First-principles data

In<sub>2</sub>Al<sub>3</sub>P<sub>4</sub>Sb (R3m), -1% (11-20) biaxial strain
functional: HSE06 hybrid DFT
lowest optical phonon at the zone centre (negative if imaginary): 43.64 cm⁻¹

Ba<sub>3</sub>SrZn<sub>2</sub>P<sub>2</sub>Sb<sub>2</sub> (Pm), with the lattice vectors of Ba<sub>3</sub>SrZn<sub>2</sub>As<sub>2</sub>Sb<sub>2</sub>
functional: PET-OMat-S (machine-learned potential)
lowest optical phonon at the zone centre (negative if imaginary): 35.59 cm⁻¹

CaPtGa<sub>6</sub> (P4/mmm)
functional: MACE-MPA-0 (machine-learned potential)
lowest optical phonon at the zone centre (negative if imaginary): 44.89 cm⁻¹

BeZn<sub>2</sub>SeTe<sub>2</sub> (P3m1)
functional: DFT (PBEsol)
lowest optical phonon at the zone centre (negative if imaginary): 39.03 cm⁻¹

CuPt-ordered In<sub>0.5</sub>Al<sub>0.5</sub>P (R3m)
functional: DFT (PBEsol)
lowest optical phonon at the zone centre (negative if imaginary): 75.22 cm⁻¹
mean lattice thermal conductivity at 300 K: 35.41 W/(m K)
lattice thermal conductivity across the c axis at 300 K: 39.88 W/(m K)
lattice thermal conductivity along the c axis at 300 K: 26.48 W/(m K)
mean lattice thermal conductivity at 300 K with a single isotope of each element: 35.54 W/(m K)

CaRhAlSi<sub>2</sub> (I-4m2)
functional: DFT (PBEsol)
lowest optical phonon at the zone centre (negative if imaginary): 140.0 cm⁻¹

CaCoMnGe<sub>2</sub> (I-4m2)
functional: r2SCAN meta-GGA
remark: doubtful
lowest optical phonon at the zone centre (negative if imaginary): -145.0 cm⁻¹

ordered RbCl<sub>0.25</sub>Br<sub>0.75</sub> (Pm-3m), -1.2% [110] uniaxial strain
functional: r2SCAN meta-GGA
lowest optical phonon at the zone centre (negative if imaginary): 31.50 cm⁻¹

InSiTe<sub>3</sub> (P-31m), +1.6% (0001) biaxial strain
functional: rVV10
lowest optical phonon at the zone centre (negative if imaginary): 25.03 cm⁻¹

RuRh<sub>3</sub> (P-6m2)
functional: SevenNet-0 (machine-learned potential)
lowest optical phonon at the zone centre (negative if imaginary): 65.64 cm⁻¹

Ti10CdIn (C2/m)
functional: r2SCAN meta-GGA
lowest optical phonon at the zone centre (negative if imaginary): 71.07 cm⁻¹

SrMg<sub>5</sub>P<sub>4</sub> (P-3m1)
functional: DFT (PBEsol)
lowest optical phonon at the zone centre (negative if imaginary): 87.97 cm⁻¹
mean electronic relative permittivity: 8.666
long-wavelength refractive index (mean over directions): 2.944

AuInSe<sub>2</sub> (R-3m)
functional: DFT (PBEsol)
lowest optical phonon at the zone centre (negative if imaginary): 49.94 cm⁻¹

GaAl5P6 (P3m1)
functional: DFT (PBEsol)
lowest optical phonon at the zone centre (negative if imaginary): 56.39 cm⁻¹
mean lattice thermal conductivity at 300 K: 45.99 W/(m K)
lattice thermal conductivity across the c axis at 300 K: 54.40 W/(m K)
mean lattice thermal conductivity at 300 K with a single isotope of each element: 46.56 W/(m K)

CdZn3S4 (Amm2)
functional: r2SCAN meta-GGA
lowest optical phonon at the zone centre (negative if imaginary): 50.99 cm⁻¹
mean electronic relative permittivity: 5.473
long-wavelength refractive index (mean over directions): 2.339

KBa2InBr6 (R3)
functional: r2SCAN meta-GGA
lowest optical phonon at the zone centre (negative if imaginary): 34.96 cm⁻¹
mean electronic relative permittivity: 2.926
long-wavelength refractive index (mean over directions): 1.710
birefringence (extraordinary less ordinary index): -0.027

VTa<sub>4</sub> (R-3m)
functional: DFT (PBEsol)
lowest optical phonon at the zone centre (negative if imaginary): 112.0 cm⁻¹
resistivity from phonons at 300 K (in the basal plane): 23.78 μΩ cm
resistivity from phonons at 300 K (along c): 20.65 μΩ cm
electron-phonon coupling constant λ: 0.987
electrons' mean free path at 300 K: 2.559 nm

Ti2CuPd5 (I4/mmm), -1.2% biaxial strain in the (001) plane
functional: CHGNet 0.3.0 (machine-learned potential)
lowest optical phonon at the zone centre (negative if imaginary): 42.81 cm⁻¹

Sc<sub>5</sub>Cr (Cmmm)
functional: DFT (PBEsol)
remark: not the ground state
lowest optical phonon at the zone centre (negative if imaginary): 61.08 cm⁻¹

PdCoAuIn (Pmmm)
functional: PET-OMat-S (machine-learned potential)
lowest optical phonon at the zone centre (negative if imaginary): 69.83 cm⁻¹

CZTS (Cu<sub>2</sub>ZnSnS<sub>4</sub>) (P-42m)
functional: DFT (PBEsol)
lowest optical phonon at the zone centre (negative if imaginary): 68.82 cm⁻¹

LaAu<sub>5</sub>F<sub>8</sub> (I-4m2)
functional: r2SCAN meta-GGA
lowest optical phonon at the zone centre (negative if imaginary): -36.77 cm⁻¹

Ca3Al2As4 (C2/c), -2.4% biaxial strain in the (010) plane
functional: HSE06 hybrid DFT
lowest optical phonon at the zone centre (negative if imaginary): 82.38 cm⁻¹

cobalt monogermanide (CoGe) (Pnma), -3% (010) biaxial strain
functional: DFT (PBEsol)
lowest optical phonon at the zone centre (negative if imaginary): 104.0 cm⁻¹